DFT results

When Rh4Sr3Si4 in #71 is calculated with r²SCAN, the calculated band gap E_g is 0.00 eV.
When CaYCuTeSe2 in Cmcm is calculated with HSE06, the calculated band gap E_g is 1.47 eV.
We ran r²SCAN on GaNi9La2 in #65 and found that its calculated band gap E_g is 0.00 eV.
We ran optB88-vdW on IrHf in #123 and found that its calculated band gap E_g is 0.00 eV.
When Ga2ZnMgSr in #119 (+1.5% biaxial strain in the (110) plane, other dimensions held) is calculated with HSE06, the calculated band gap E_g is 0.00 eV.
When ordered Cs1.5Na0.5ZnSn in #6 is calculated with HSE06, the calculated band gap E_g is 0.57 eV.
When Al6Nb in #12 (+1.6% uniaxial strain along [001]) is calculated with TM, the calculated band gap E_g is 0.00 eV.
When Pa2RaS6 in #162 is calculated with HSE06, the calculated band gap E_g is 2.88 eV.
When MnCuCs2I5Cl in #42 is calculated with M06-SX, the calculated band gap E_g is 0.59 eV.
We ran r2SCAN+SOC on AlCuNiTi in #187 (on the lattice of ZrNiCuAl) and found that its calculated band gap E_g is 0.00 eV.
We ran PBEsol+D3 on zinc-blende mercury(II) selenide and found that its calculated band gap E_g is 0.00 eV. Experimentally, it has a band gap of 0.0 eV (zero-gap material).
When PtTeCl in #131 is calculated with HSE06, the calculated band gap E_g is 0.00 eV.
We ran r²SCAN on ordered LiBa0.5Sr0.5Sb in #164 and found that its calculated band gap E_g is 1.03 eV.
We ran sX-LDA on the (001) surface of Rb2ZrCl2I4 in C2/m (6.4 Å film) and found that its calculated band gap E_g is 2.60 eV.
We ran vdW-DF-cx on Mo2W2Ta3(100) surface in #2 (8.1 Å film) and found that its calculated band gap E_g is 0.00 eV.
We ran r2SCAN+D3(BJ) on BeO in P42/mnm and found that its calculated band gap E_g is 8.18 eV. When BeO (P63mc) is measured, the band gap is 10.6 eV.
We ran TASK on Ni2TiSi6 in #71 (+2% biaxial strain in the (010) plane) and found that its calculated band gap E_g is 0.00 eV.
When TiW2Ta3 in #123 is calculated with r²SCAN, the calculated band gap E_g is 0.00 eV.
We ran r²SCAN on ordered Rb0.5Li0.5OsO4 in #12 and found that its calculated band gap E_g is 0.48 eV.
We ran EV93 on Na2Ba2UO2S4 in P-1 and found that its calculated band gap E_g is 1.37 eV.
We ran HSE06 on ZrPd2Ge in #63 and found that its calculated band gap E_g is 0.00 eV.
We ran r2SCAN+D3(BJ) on Sn2HfS6 in #148 and found that its calculated band gap E_g is 0.96 eV.
We ran HSE06 on Mo4BiAgO14 in #79 and found that its calculated band gap E_g is 4.01 eV.
When a (110)-cut slab of InZnHf2 (about 8 Å thick, with Al for the outermost In) is calculated with HSE06, the calculated band gap E_g is 0.00 eV.
We ran HSE06 on SrHg2In2 in I4/mmm (on the lattice of SrHg2Al2) and found that its calculated band gap E_g is 0.00 eV.
When CoDy2BaO5 in #71 is calculated with r2SCAN+U (remark: 4f levels left out), the calculated band gap E_g is 2.38 eV.
We ran r2SCAN+rVV10 on HfGeSe3 in #62 and found that its calculated band gap E_g is 0.97 eV.
When ordered Ba0.5Sr0.5Al2O4 in #162 is calculated with r2SCAN+D3(BJ)-ATM, the calculated band gap E_g is 5.27 eV.
When BaSm2PtO5 in P4/mbm is calculated with r²SCAN (remark: 4f levels left out), the calculated band gap E_g is 2.94 eV.
We ran HSE06 on the (100) surface of ZrTa2N in P4/nmm (6.6 Å film) and found that its calculated band gap E_g is 0.00 eV.
We ran HSE06 on CaLiP in #62 and found that its calculated band gap E_g is 2.03 eV.
We ran HSE06 on wurtzite-derived Mg2SbN3 and found that its calculated band gap E_g is 2.73 eV.